Formula; Space group; Case; Functional; Remark; Result
CsAuPSeS2; C2/m; at 300 K; r2SCAN+rVV10; -; "median vg (heat carriers, highest-κ direction) 1.3 km/s; median lifetime of phonons carrying heat along the best-conducting direction 12 ps"
triclinic O11Sc2Si4; #2; -; G0W0+BSE; -; "lowest direct exciton binding energy 1.948 eV; first bright exciton energy EX 5.819 eV; BSE refractive index at 589 nm 1.605"
CdO(100)/rhombohedral Al2O3(0001); -; -; r2SCAN+rVV10 with HSE06 band edges; -; "VBO (CdO relative to Al2O3) 1.71 eV; CBO (CdO relative to Al2O3) -5.61 eV"
orthorhombic Mg3N4W; #31; (010)-oriented surface; r2SCAN meta-GGA; -; E_vac − E_VBM 4.78 eV
monoclinic GdO8RbW2; #15; -; r2SCAN+U; without LO-TO splitting; highest-frequency Γ mode without LO–TO splitting 937 cm^-1
orthorhombic AgCrGeS3; #63; -; r2SCAN meta-GGA; -; "largest spin magnetic moment in an atom-centered sphere 2.71 μB; average spin splitting within 1 eV below the valence band maximum 0.042 eV; average spin splitting within 1 eV above the conduction band minimum 0.049 eV; stabilization energy of the best altermagnetic state over the best competing magnetic state 1.2 meV per magnetic atom"
orthorhombic AlBi3S6; #36; -; r2SCAN+rVV10; -; heat of formation -0.62 eV per atom
Sr3Si2; P4/mbm; -; r2SCAN meta-GGA; -; "Si 3p electron count per atom (filled states) 3.8; normalized first moment of the occupied Si 3p projected density of states about EF -1.73 eV"